Computed values

r²SCAN gives V₃GaC (Cmcm) a W_adh with Cu(001) (DFT, r²SCAN) of 2.85 J/m².